First-principles data

SrRh6Sb3As [P-6m2], Ru substituting for Rh (11-fold site), 1 in 18 / GGA-PBEsol / substitution energy 0.58 eV
Ni2AuCuSn4 [P-3m1], Bi substituting for Sn (next to 3 Cu and 3 Ni), 1 in 16 / r²SCAN / substitution energy 0.41 eV
Y2RuIr3Si4 [P-4m2], germanium at the silicon position (site 2 of 3), 1 in every 16 substituted / PET-OMAD-S (machine-learned potential) / substitution energy 0.67 eV
GeGa4Se7 [Pc], arsenic at the selenium position (site 2 of 7), 1 in every 28 substituted / LDA (remark: doubtful: it includes the strain energy of another functional's geometry) / substitution energy 1.69 eV
LaY3O6 [R3], Sr substituting for La, 1 in 4 / MACE-MPA-0 (machine-learned potential) / substitution energy 2.29 eV
NbMoGe4 [C2/m], Re substituting for Mo, 1 in 6 / PET-OMat-S (machine-learned potential) / substitution energy 0.47 eV
Cu2CdSiS3Te [Cm], As substituting for S (site 1 of 2), 1 in 12 / r2SCAN+D4 / substitution energy 1.69 eV
Pt12InSn3 [P4/mmm], nickel at the platinum position (site 1 of 5), 1 in every 24 substituted / GGA-PBEsol / substitution energy 0.39 eV